With PBEsol, we obtain for BaPtSn$_2$Si in I4mm, tetragonal a volume of the unit cell (10 atoms) of 237.7 Å³.
Calculations on Na$_2$MgGeTe$_4$ in I$\bar{4}$, tetragonal with PBEsol0 yield a unit-cell volume (Z = 2) of 537.4 Å³.
With r2SCAN, we obtain for orthorhombic Pr$_2$SiO$_4$Te a unit-cell volume (32 atoms) of 525.1 Å³.
Calculations on Al$_3$SbP$_2$ in I$\bar{4}$m2, tetragonal with r²SCAN+rVV10 yield a unit cell volume (Z = 2) of 276.1 Å³.
Calculations on NbTi$_3$Si$_4$ in Pmmm, orthorhombic with PBEsol yield a unit cell volume (8 atoms) of 116.5 Å³ and a volume per atom of 14.57 Å³.
Calculations on La$_4$Al$_2$O in I4/mmm, tetragonal with r²SCAN+D3(BJ) yield a cell volume V (14 atoms) of 397.5 Å³ and a volume per atom of 28.39 Å³.
With r2SCAN, we obtain for Ba4PbSn5O15 in P4/mmm a conventional cell volume (25 atoms) of 350.8 Å³.
Calculations on Rb$_2$PbThF$_8$ in Pm, monoclinic with r2SCAN yield a unit-cell volume (Z = 1) of 208.1 Å³ and a volume per atom of 17.34 Å³.
With r2SCAN, we obtain for W$_4$ZnGeC$_2$ in P$\bar{6}$m2, hexagonal a volume of the unit cell (Z = 1) of 105.7 Å³.
With r²SCAN-L, we obtain for La$_2$IrRhAu in Pm, monoclinic a unit cell volume (5 atoms) of 118.5 Å³.
Calculations on InBiTe$_2$ in R$\bar{3}$m, rhombohedral with PET-MAD-S 1.6 (machine-learned potential) yield a cell volume (hexagonal axes, Z = 3) of 408.8 Å³.
With r2SCAN, we obtain for Mn$_3$Sc$_4$In$_6$Al$_{11}$O$_{36}$ in P321, trigonal a unit cell volume (60 atoms) of 628.8 Å³.
Calculations on CsCdSb in P6$_3$mc, hexagonal with PBEsol+D3(BJ) yield a unit cell volume of 245.5 Å³ and a number of formula units Z of 2.
Calculations on Ba$_2$SF$_2$ in P$\bar{3}$m1, trigonal with HSE06 yield a unit-cell volume of 125.1 Å³ and a number of atoms in the cell of 5.
Calculations on SrSc$_2$TiO$_6$ in P$\bar{3}$m1, trigonal with PET-OMAD-S (machine-learned potential) yield a conventional cell volume (10 atoms) of 127.8 Å³ and a volume per atom of 12.78 Å³.
With SCAN, we obtain for InAuP$_2$ in P$\bar{4}$m2, tetragonal a unit cell volume (4 atoms) of 88.33 Å³ and a volume per atom of 22.08 Å³.